Simulation summary

Within r²SCAN, WHf₂C₃ (R3̄m) is found to have a M_tot of 0.00 μB per formula unit.